DFT results

Crystal & Symmetry & Theory & Remark & Result \\
\hline
monoclinic Al$_2$Si$_2$AsP & Cm & PET-OMAD-S (machine-learned potential) & - & unit cell volume 508.6 Å³; number of formula units Z 4 \\
RhPt2Ga2 & P-3m1 & r2SCAN+SOC & - & unit cell volume 77.00 Å³; number of atoms in the cell 5 \\
monoclinic Cd4TeSSe2 & Cm & Stillinger-Weber (force field) & - & unit cell volume 454.6 Å³; number of atoms in the cell 16 \\
tetragonal Ti$_2$MnPt$_2$CoAl$_2$ & P$\bar{4}$m2 & HISS & doubtful & unit cell volume (Z = 1) 109.6 Å³ \\
tetragonal CaIn$_2$Se$_4$ & I422 & DFT-PBEsol & - & unit cell volume 373.7 Å³; number of atoms in the cell 14 \\
orthorhombic TiV$_2$W & Immm & HSE12s & - & unit cell volume (Z = 2) 117.3 Å³ \\
rocksalt YP & Fm$\bar{3}$m & DFT-HSE06 & - & unit cell volume (Z = 4) 181.5 Å³; volume per atom 22.69 Å³ \\
orthorhombic N$_2$O & Pnma & rev-vdW-DF2 & - & unit cell volume (Z = 4) 192.1 Å³ \\
tetragonal GdTc$_2$P$_2$ & I4/mmm & DFT-r2SCAN & - & unit cell volume (10 atoms) 164.0 Å³ \\
tetragonal URu2Si2 & No. 139 & vdW-DF2 & - & unit cell volume 179.0 Å³; number of formula units Z 2 \\
Sr2CoAuP & P4/mmm & DFT-HSE06 & - & unit cell volume 136.4 Å³; number of formula units Z 1 \\
GaAl2N3 & Cm & r2SCAN+rVV10 & - & unit cell volume (Z = 4) 256.6 Å³; volume per atom 10.69 Å³ \\
rhombohedral AgIn$_5$Hf$_2$(BO$_3$)$_8$ & R$\bar{3}$ & DFT-r2SCAN & - & unit cell volume (hexagonal axes) 1294 Å³; number of atoms in the cell 120 \\
rocksalt HfN & - & DFT-PBE & - & unit cell volume (8 atoms) 93.80 Å³; volume per atom 11.73 Å³ \\
C49 TiSi$_2$ & Cmcm & DFT (LDA) & - & unit cell volume 163.7 Å³; number of formula units Z 4; volume per atom 13.64 Å³ \\
Ga4CO4 & Cmc21 & DFT (LDA) & - & unit cell volume 482.0 Å³; number of formula units Z 4; volume per atom 13.39 Å³ \\
tetragonal Tl$_2$PbF$_2$I$_4$ & I4/mmm & DFT-PBEsol & - & unit cell volume (Z = 2) 556.2 Å³; volume per atom 30.90 Å³ \\
cubic W$_3$Sn & Pm$\bar{3}$n & DFT-r2SCAN & - & unit cell volume (8 atoms) 133.5 Å³; volume per atom 16.68 Å³ \\
Sr2Pd4CuGe3 & P-4m2 & DFT-r2SCAN & - & unit cell volume (Z = 1) 194.2 Å³ \\
hexagonal TiNiP & P$\bar{6}$m2 & PET-OMat-S (machine-learned potential) & - & unit cell volume 39.64 Å³; number of formula units Z 1 \\
monoclinic Zr$_3$SeS$_2$H$_3$Cl$_3$ & Cm & MACE-MPA-0+D3(BJ) (machine-learned potential) & - & unit cell volume 437.7 Å³; number of formula units Z 2 \\
triclinic WNbZrSnS$_8$ & P$\bar{1}$ & r2SCAN+D3(BJ) & - & unit cell volume (12 atoms) 261.5 Å³ \\
tetragonal Hf$_2$OsIn & P4/mmm & DFT-PBEsol & - & unit cell volume (Z = 1) 76.76 Å³ \\
orthorhombic Pt$_8$ZnIn$_5$Ga$_2$ & Amm2 & DFT-r2SCAN & - & unit cell volume 533.9 Å³; number of atoms in the cell 32; volume per atom 16.68 Å³ \\
tetragonal ordered Cs$_{0.5}$Li$_{0.5}$N$_3$ & I$\bar{4}$2d & DFT-r2SCAN & - & unit cell volume 604.5 Å³; number of atoms in the cell 32 \\
tetragonal InVO$_4$ & I4$_1$/a & DFT-r2SCAN & - & unit cell volume 262.6 Å³; number of atoms in the cell 24 \\
tetragonal AgTl$_3$As$_2$Se$_2$ & P$\bar{4}$m2 & DFT-PBEsol & - & unit cell volume 235.0 Å³; number of atoms in the cell 8 \\
GaAlN2 & R-3m & SCAN & - & unit cell volume (hexagonal axes) 105.4 Å³; number of atoms in the cell 12 \\
hexagonal ReSeTe & P$\bar{6}$m2 & PBE+D3(BJ) & - & unit cell volume 130.0 Å³; number of formula units Z 2 \\
RaZnAsF & P4/nmm & r2SCAN+rVV10 & - & unit cell volume (8 atoms) 178.6 Å³ \\
monoclinic LuYO$_4$ & Cm & DFT-PBEsol & - & unit cell volume 147.6 Å³; number of formula units Z 2 \\
monoclinic Hf$_2$Nb$_2$C$_3$ & C2/m & DFT-r2SCAN & - & unit cell volume (Z = 2) 188.0 Å³ \\